DFT results

According to rev-vdW-DF2, SbB₃N₄ (No. 25) has a unit cell volume of 106.6 Å³ and a number of formula units Z of 1.

According to MACE-MPA-0+D3(BJ) (machine-learned potential), YGaS₃ (No. 62) has a unit cell volume of 389.6 Å³ and a number of atoms in the cell of 20.

At the r²SCAN level, Ti₂Ni₂IrCuAl₂ (No. 115) shows a unit cell volume (Z = 1) of 105.8 Å³.

According to GGA-PBEsol, Ge3Si (Pmma) has a unit cell volume of 175.7 Å³ and a number of atoms in the cell of 8.

According to r²SCAN, IrSb₂ (No. 225) has a unit cell volume (12 atoms) of 269.1 Å³ and a volume per atom of 22.42 Å³.

According to HISS, Cu₂FeI₄ (No. 121) has a unit cell volume (Z = 2) of 457.1 Å³.

According to SevenNet-l3i5 (machine-learned potential), Na₂HCl (No. 166) has a unit cell volume (hexagonal axes, 12 atoms) of 233.3 Å³.

According to r²SCAN, ScPt₂Ni (No. 139) has a unit cell volume (8 atoms) of 120.1 Å³.

At the DFT-LDA level, Ni₄GeSi₃ (No. 6) shows a unit cell volume of 94.93 Å³ and a number of formula units Z of 1.

At the GGA-PBEsol level, La₂TiGaO₆ (No. 148) shows a unit cell volume (hexagonal axes, Z = 3) of 357.6 Å³.

According to PET-OMat-S (machine-learned potential), Sc₃HfCu₈ (No. 160) has a unit cell volume (hexagonal axes, Z = 3) of 540.7 Å³.

At the GGA-PBE level, TiSi (Cmmm) shows a unit cell volume (Z = 2) of 58.52 Å³.

According to rVV10, C18H12N2Se2 (P-1) has a unit cell volume (34 atoms) of 357.6 Å³ and a volume per atom of 10.52 Å³.

According to HSE, Sc4FeZn3 (P4/mmm) has a unit cell volume (8 atoms) of 143.2 Å³.

At the GGA-PBE level, Sn3SiGe2O12 (P2) shows a unit cell volume of 305.1 Å³ and a number of formula units Z of 1.

According to GGA-PBEsol, PbSi₅Ge₆ (No. 156) has a unit cell volume (Z = 1) of 271.7 Å³.